Computed values

AM05 predicts that AlScO$_3$ [R-3c, No. 167] has a unit-cell volume (hexagonal axes) of 284.0 Å³ and a number of atoms in the cell of 30. DFT (PBE) gives NbTaSc$_2$O$_8$ [Cm, No. 8] a unit-cell volume (24 atoms) of 313.6 Å³. DFT (PBE) gives CdCu$_2$Zr [Fm-3m, No. 225] a unit-cell volume (16 atoms) of 262.7 Å³. r2SCAN+rVV10 predicts that Bi$_2$RbF$_7$ [C2/m, No. 12] has a unit-cell volume of 292.0 Å³ and a number of atoms in the cell of 20. MACE-MPA-0 (machine-learned potential) gives Zn$_3$MgSi$_4$O$_{12}$ [C2, No. 5] a unit-cell volume of 465.0 Å³ and a number of atoms in the cell of 40. SCAN gives AgAl [Pm-3m, No. 221] a unit-cell volume of 31.98 Å³, a number of formula units Z of 1 and a volume per atom of 15.99 Å³. DFT (PBEsol) predicts that AlMnSi [P4/nmm, No. 129] has a unit-cell volume of 81.91 Å³ and a number of atoms in the cell of 6. DFT (PBE) predicts that potassium hexabromotitanate [Fm-3m] has a unit-cell volume (Z = 4) of 1199 Å³.